According to MACE-MPA-0 (machine-learned potential), WMoN2Br2 (P-6m2) has a unit cell volume (6 atoms) of 108.0 Å³.
At the r2SCAN+SOC level, Rb3K2AgBiSb (R3m) shows a unit cell volume (hexagonal axes, 24 atoms) of 967.7 Å³ and a volume per atom of 40.32 Å³.
At the PET-OMAD-S (machine-learned potential) level, Ta5W3 intermetallic (P4/mmm) shows a unit cell volume (8 atoms) of 134.7 Å³.
At the DFT (PBEsol) level, magnesium aluminum gallium telluride (Mg2Al3GaTe8) (C2) shows a unit cell volume of 889.6 Å³ and a number of atoms in the cell of 28.
At the DFT-LDA level, aluminum monotelluride (I4/mcm) shows a unit cell volume (Z = 8) of 422.3 Å³ and a volume per atom of 26.40 Å³.
At the DFT (PBEsol) level, scandium aluminate (Imma) shows a unit cell volume of 189.6 Å³, a number of formula units Z of 4 and a volume per atom of 9.482 Å³.
At the B1WC level, Ag2MgGeS2Se2 (Fmm2) shows a unit cell volume of 746.9 Å³ and a number of formula units Z of 4.
At the DFT (PBEsol) level, Mg4SSeTe2 (P3m1) shows a unit cell volume of 228.4 Å³ and a number of formula units Z of 1.
At the HSE06 hybrid DFT level, MnZr8Ge7O32 (C2) shows a unit cell volume (Z = 2) of 997.4 Å³ and a volume per atom of 10.39 Å³.
According to DFT (PBEsol), molybdenum tungsten carbide (MoWC2) (P-1) has a unit cell volume of 87.06 Å³ and a number of atoms in the cell of 8.
According to r2SCAN meta-GGA, HfZnGa2 (P4/mmm) has a unit cell volume of 64.56 Å³ and a number of formula units Z of 1.
According to DFT (PBE), lithium magnesium cobalt phosphide (LiMgCo2P2) (P-3m1) has a unit cell volume (6 atoms) of 76.80 Å³.